crystal; space group; case; method; peak thermoelectric power factor per relaxation time at 300 K [×10¹⁰ W/(m K² s)]; peak thermoelectric power factor per relaxation time at 600 K [×10¹⁰ W/(m K² s)]; peak thermoelectric power factor per relaxation time at 900 K [×10¹⁰ W/(m K² s)]
monoclinic BaSr5O6; C2/m; electrons; HSE06+SOC; 11; 30; 52